Simulation summary

As measured, CaGeO3 (perovskite, Pnma) has a static permittivity of 25 (approximate, decompressed high-pressure phase, infrared reflectivity). We ran DFT-r2SCAN on CaGeO3 wollastonite (P-1) and found that its low-frequency dielectric constant is 8. When CaYZn2Al2 (P-3m1, no. 164) is calculated with DFT-r2SCAN, the interband contribution to ε_2 at 0.5 eV is 27, the interband contribution to ε_2 at 0.75 eV is 31, the interband contribution to ε_2 at 1 eV is 36, the interband contribution to ε_2 at 1.25 eV is 24, the interband contribution to ε_2 at 1.5 eV is 23 and the interband contribution to ε_2 at 2 eV is 14. We ran r2SCAN+U on LiMnFeF6 (P321, no. 150) and found that its Li RMS displacement per axis at 0 K is 0.093 Å, its Mn RMS displacement per axis at 0 K is 0.045 Å, its Fe RMS displacement per axis at 0 K is 0.042 Å and its F RMS displacement per axis at 0 K is 0.064 Å. When valence-band holes in SiO2 (Cmc21, no. 36) is calculated with HSE06 with spin–orbit coupling (remark: The holes are so heavy that they may hop rather than move in bands, which the calculation assumes), the thermoelectric power at 900 K and a carrier density of 1e+18 cm⁻³ is 806 μV/K, the thermoelectric power at 900 K and a carrier density of 1e+19 cm⁻³ is 608 μV/K, the thermoelectric power at 900 K and a carrier density of 1e+20 cm⁻³ is 409 μV/K and the thermoelectric power at 900 K and a carrier density of 1e+21 cm⁻³ is 213 μV/K. We ran DFT-r2SCAN on vysotskite (PdS) (P42/m, no. 84) and found that its average on-site force constant of Pd is 184 N/m and its average on-site force constant of S is 199 N/m. We ran r2SCAN+rVV10 on C29H29NO8S2 (P1, no. 1) and found that its bulk modulus is 12 GPa. We ran r2SCAN+SOC on Li2SrAg2P2 (R-3m, no. 166) and found that its electronic density of states near the Fermi level (within about 0.4 eV) is 0.077 states/eV per atom. When ZnB2O4 (C2/c, no. 15) is calculated with DFT-r2SCAN, the average Bader volume per Zn atom is 8.9 Å3, the average Bader volume per B atom is 1.2 Å3 and the average Bader volume per O atom is 11.2 Å3.